DFT results

Calculations on Ni2BeSi [Fm-3m] with GGA-PBE yield a cell volume V of 161.3 Å³ and a number of atoms in the cell of 16.
Calculations on B19 PtV [Pmma] with MEAM (force field) yield a volume of the unit cell of 56.16 Å³ and a number of formula units Z of 2.
With GGA-PBEsol, we obtain for Al3Ga [C2/m] a volume of the unit cell of 131.2 Å³ and a number of formula units Z of 2.
With PW91, we obtain for Hg2Na2CTe [P-6m2] (remark: doubtful: it relaxed to a cell whose proportions differ from the given one's by over 8%) a unit cell volume of 163.2 Å³ and a number of atoms in the cell of 6.
With GGA-PBEsol, we obtain for Ru2SrBaO6 [Amm2] a cell volume (20 atoms) of 247.6 Å³.
With HSE, we obtain for SnCdS2 [R-3m] a unit-cell volume (hexagonal axes) of 537.4 Å³ and a number of formula units Z of 6.
With LDA, we obtain for Bi2Te3 [C2/c] a unit cell volume (Z = 4) of 662.8 Å³.
Calculations on PbTaP [P4/nmm] with GGA-PBEsol yield a unit cell volume (6 atoms) of 119.0 Å³.